C15H18N2O2S (space group P-1)
functional: r2SCAN+rVV10 shifted to the HSE06 gap
refractive index at long wavelengths: 1.78
electronic permittivity: 3.18
refractive index at 589 nm: 1.83
birefringence at long wavelengths: 0.118
birefringence at 589 nm: 0.133
Abbe number: 21

Ag3PdCl7 (space group Cm)
functional: r2SCAN+rVV10 shifted to the HSE06 gap
refractive index at long wavelengths: 2.64
electronic permittivity: 6.96
refractive index at 589 nm: 2.44
birefringence at long wavelengths: 0.159
birefringence at 589 nm: 0.084
onset of direct absorption at 1 per μm: 1.26 eV

Na3PmDy2Te6 (space group C2/m)
functional: r2SCAN+rVV10 shifted to the HSE06 gap
refractive index at long wavelengths: 2.63
electronic permittivity: 6.91
refractive index at 589 nm: 2.98
birefringence at long wavelengths: 0.177
birefringence at 589 nm: 0.325
onset of direct absorption at 1 per μm: 2.81 eV

LiICl6 (space group C2/m)
functional: r2SCAN+rVV10 shifted to the HSE06 gap
refractive index at long wavelengths: 2.32
electronic permittivity: 5.37
refractive index at 589 nm: 2.56
birefringence at long wavelengths: 0.071
birefringence at 589 nm: 0.076
Abbe number: 5.9

Cs4MnSbCl12 (space group P4/mmm)
functional: r2SCAN+U+rVV10 shifted to the HSE06 gap
refractive index at long wavelengths: 1.91
electronic permittivity: 3.65
refractive index at 589 nm: 1.96
birefringence at long wavelengths: 0.095
birefringence at 589 nm: 0.126
onset of direct absorption at 1 per μm: 1.03 eV

Ag2CrV2S6 (space group C2/m)
functional: r2SCAN shifted to the HSE06 gap
refractive index at long wavelengths: 3.52
electronic permittivity: 12.4
refractive index at 589 nm: 2.77
birefringence at long wavelengths: 1.199
birefringence at 589 nm: 1.365
onset of direct absorption at 1 per μm: 1.04 eV

Na2LiIrBr6 (space group R3)
functional: r2SCAN+rVV10 shifted to the HSE06 gap
refractive index at long wavelengths: 1.91
electronic permittivity: 3.64
refractive index at 589 nm: 1.97
birefringence at long wavelengths: 0.018
birefringence at 589 nm: 0.024
Abbe number: 19

Dy2(SO3)2(SO4)·2H2O (space group C2/c)
functional: r2SCAN shifted to the HSE06 gap
refractive index at long wavelengths: 1.68
electronic permittivity: 2.81
refractive index at 589 nm: 1.69
birefringence at long wavelengths: 0.079
birefringence at 589 nm: 0.084
Abbe number: 61

lithium lead iodide (space group P21/m)
functional: r2SCAN+rVV10 shifted to the HSE06 gap
refractive index at long wavelengths: 2.23
electronic permittivity: 4.99
refractive index at 589 nm: 2.37
birefringence at long wavelengths: 0.071
birefringence at 589 nm: 0.096
Abbe number: 12

C10H4Br4N2 (space group Cc)
functional: r2SCAN+rVV10 shifted to the HSE06 gap
refractive index at long wavelengths: 1.89
electronic permittivity: 3.56
refractive index at 589 nm: 1.95
birefringence at long wavelengths: 0.296
birefringence at 589 nm: 0.332
Abbe number: 20

C6H10O3N2·H2O (space group P1)
functional: r2SCAN+rVV10 shifted to the HSE06 gap
refractive index at long wavelengths: 1.62
electronic permittivity: 2.62
refractive index at 589 nm: 1.64
birefringence at long wavelengths: 0.216
birefringence at 589 nm: 0.232
Abbe number: 54

NaSr3MoO6 (space group C2/c)
functional: r2SCAN+U shifted to the HSE06 gap
refractive index at long wavelengths: 2.06
electronic permittivity: 4.24
refractive index at 589 nm: 1.88
birefringence at long wavelengths: 0.029
birefringence at 589 nm: 0.319
onset of direct absorption at 1 per μm: 1.78 eV

Rb3BaPu2O9 (space group Cm)
functional: r2SCAN shifted to the HSE06 gap
refractive index at long wavelengths: 2.08
electronic permittivity: 4.34
refractive index at 589 nm: 2.20
birefringence at long wavelengths: 0.063
birefringence at 589 nm: 0.080
onset of direct absorption at 1 per μm: 2.48 eV

K2H2Po (space group C2/c)
functional: r2SCAN shifted to the HSE06 gap with spin–orbit coupling
refractive index at long wavelengths: 2.00
electronic permittivity: 4.00
refractive index at 589 nm: 2.18
birefringence at long wavelengths: 0.048
birefringence at 589 nm: 0.074
Abbe number: 6.6

RbAuF6 (space group R-3m)
functional: r2SCAN shifted to the HSE06 gap
refractive index at long wavelengths: 1.66
electronic permittivity: 2.75
refractive index at 589 nm: 1.69
birefringence at long wavelengths: 0.030
birefringence at 589 nm: 0.033
Abbe number: 30

C16H10CuN12 (space group P-1)
functional: r2SCAN+rVV10 shifted to the HSE06 gap
refractive index at long wavelengths: 1.81
electronic permittivity: 3.28
refractive index at 589 nm: 1.86
birefringence at long wavelengths: 0.381
birefringence at 589 nm: 0.426
Abbe number: 23

Sr3SnAt2 (space group Immm)
functional: r2SCAN+rVV10 shifted to the HSE06 gap
refractive index at long wavelengths: 3.17
electronic permittivity: 10.1
refractive index at 589 nm: 3.10
birefringence at long wavelengths: 0.373
birefringence at 589 nm: 0.185
onset of direct absorption at 1 per μm: 0.50 eV

Sr2VF7 (space group P21/c)
functional: r2SCAN+U shifted to the HSE06 gap
refractive index at long wavelengths: 1.53
electronic permittivity: 2.35
refractive index at 589 nm: 1.54
birefringence at long wavelengths: 0.010
birefringence at 589 nm: 0.011
Abbe number: 83

Co3Sn(PO4)4 (space group Pm)
functional: r2SCAN+U shifted to the HSE06 gap
refractive index at long wavelengths: 1.92
electronic permittivity: 3.68
refractive index at 589 nm: 2.12
birefringence at long wavelengths: 0.160
birefringence at 589 nm: 0.301
onset of direct absorption at 1 per μm: 1.74 eV

CsNa3U4Mo2O20 (space group P-1)
functional: r2SCAN shifted to the HSE06 gap
refractive index at long wavelengths: 1.93
electronic permittivity: 3.74
refractive index at 589 nm: 1.99
birefringence at long wavelengths: 0.044
birefringence at 589 nm: 0.024
Abbe number: 22

CaCrB3O7 (space group Cmme)
functional: r2SCAN+U shifted to the HSE06 gap
refractive index at long wavelengths: 1.81
electronic permittivity: 3.27
refractive index at 589 nm: 1.83
birefringence at long wavelengths: 0.099
birefringence at 589 nm: 0.108
Abbe number: 55

C34H22N2S6 (space group P-1)
functional: r2SCAN+rVV10 shifted to the HSE06 gap
refractive index at long wavelengths: 2.37
electronic permittivity: 5.61
birefringence at long wavelengths: 1.066
birefringence at 589 nm: 1.705
onset of direct absorption at 1 per μm: 1.09 eV

rock-salt thallium bromide (space group Fm-3m)
functional: r2SCAN+rVV10 shifted to the HSE06 gap
refractive index at long wavelengths: 2.20
electronic permittivity: 4.86
refractive index at 589 nm: 2.34
onset of direct absorption at 1 per μm: 2.74 eV
calculated onset above band gap: 0.03 eV
onset of direct absorption at 10 per μm: 3.75 eV
expt.: TlBr (Pm-3m): electronic permittivity 5.4 (from n squared); TlBr (cubic, Pm-3m): refractive index 2.418 (at 589 nm)

KPbBiCl6 (space group P-31c)
functional: r2SCAN+rVV10 shifted to the HSE06 gap
refractive index at long wavelengths: 1.89
electronic permittivity: 3.58
refractive index at 589 nm: 1.95
birefringence at long wavelengths: 0.041
birefringence at 589 nm: 0.046
Abbe number: 21